First-principles data

At the r2SCAN+rVV10 level, ordered CdGe0.5Si0.5As2 (space group I-4) shows a conventional cell volume (16 atoms) of 388.6 Å³ and a volume per atom of 24.29 Å³. At the r2SCAN+rVV10 level, BaSe (barium selenide) (space group P6_3/mmc) shows a volume of the unit cell of 142.6 Å³, a number of atoms in the cell of 4 and a volume per atom of 35.65 Å³. According to DFT-LDA, TaNbRu (space group Fmm2) has a conventional cell volume of 190.7 Å³ and a number of atoms in the cell of 12. According to r2SCAN+rVV10, La4AgSe2S (space group P2/m) has a volume of the conventional unit cell (Z = 1) of 224.3 Å³. According to r²SCAN, Mg2CdSc6In3 (space group C2/m) has a volume of the conventional unit cell of 535.6 Å³ and a number of formula units Z of 2. At the PET-OMat-S (machine-learned potential) level, LuBrI2 (space group P2_1/m) (remark: doubtful: it relaxed to a cell whose proportions differ from the given one's by over 8%) shows a unit cell volume of 366.9 Å³ and a number of formula units Z of 2. At the GGA-PBE level, rock-salt zinc telluride (space group Fm-3m) shows a cell volume V (8 atoms) of 192.3 Å³ and a volume per atom of 24.03 Å³. At the HSE level, Al4AsSb3 (space group Pmm2) shows a volume of the unit cell (8 atoms) of 221.0 Å³. According to HISS, Nb4MoSi (space group Cmmm) has a volume of the unit cell (12 atoms) of 198.9 Å³. According to r²SCAN, pyrochlore dysprosium titanate has a cell volume (88 atoms) of 1027 Å³. According to r²SCAN, PbCd4S3Se2 (space group Imm2) has a volume of the conventional unit cell (20 atoms) of 571.8 Å³. At the r²SCAN level, Cu3GeSe2S2 (space group Fmm2) shows a unit cell volume (Z = 4) of 622.4 Å³ and a volume per atom of 19.45 Å³. According to r2SCAN+rVV10, C11H16O3 (space group C222_1) has a unit cell volume (Z = 4) of 907.2 Å³. At the revM06 level, ThRhSb (space group F-43m) shows a unit-cell volume (12 atoms) of 298.9 Å³. At the GGA-PBEsol level, luzonite-type In3GaAs4 (space group P-43m) shows a unit cell volume of 214.2 Å³ and a number of formula units Z of 1. According to MACE-MPA-0 (machine-learned potential), ScInCO (space group P63mc) has a cell volume V (Z = 2) of 112.9 Å³. At the SevenNet-l3i5 (machine-learned potential) level, Cd (cadmium metal) (space group R-3m) shows a cell volume V (hexagonal axes) of 68.17 Å³ and a number of atoms in the cell of 3. At the r²SCAN level, NaYGeS4 (space group P2_1) shows a volume of the unit cell of 340.1 Å³ and a number of atoms in the cell of 14. According to r²SCAN, Zr6Al2GaC3 (space group C2/m) has a conventional cell volume (24 atoms) of 412.0 Å³. According to GGA-PBEsol, BeZn5Se2Te4 (space group P3m1) has a unit-cell volume (Z = 1) of 300.0 Å³ and a volume per atom of 25.00 Å³. According to GGA-PBE, ZrSiO4 (space group F-43m) has a unit cell volume (Z = 4) of 570.4 Å³. According to r2SCAN+D3(BJ), CaSbSe3 (space group R-3) has a unit cell volume (hexagonal axes, 30 atoms) of 893.0 Å³. At the GGA-PBEsol level, TaWCo6 (space group P-6m2) shows a unit cell volume of 90.61 Å³, a number of formula units Z of 1 and a volume per atom of 11.33 Å³. According to r²SCAN, Ca5Bi2O2 (space group P4/mmm) has a unit cell volume of 217.8 Å³ and a number of formula units Z of 1. According to r²SCAN, NaSrLaI6 (space group P-31c) has a unit cell volume (Z = 2) of 809.6 Å³. According to optPBE-vdW, BaIn6Si2 (space group P4/mmm) has a unit cell volume of 248.1 Å³ and a number of atoms in the cell of 9. According to rVV10, Hf2S3Te (space group Pm) has a conventional cell volume of 152.4 Å³ and a number of formula units Z of 1. According to PET-OMat-S (machine-learned potential), TiMoAs2 (space group Pmc21) has a unit cell volume (8 atoms) of 134.7 Å³ and a volume per atom of 16.84 Å³. According to r2SCAN+rVV10, CoPt4Cu5 (space group P-1) has a unit-cell volume of 129.9 Å³, a number of formula units Z of 1 and a volume per atom of 12.99 Å³. At the r²SCAN level, BaSe2S (space group P-42_1m) shows a unit cell volume of 225.4 Å³ and a number of formula units Z of 2. According to vdW-DF2, L12 Ag3In has a conventional cell volume (Z = 1) of 86.75 Å³. At the r²SCAN level, A-type gadolinia shows a cell volume of 71.03 Å³ and a number of formula units Z of 1.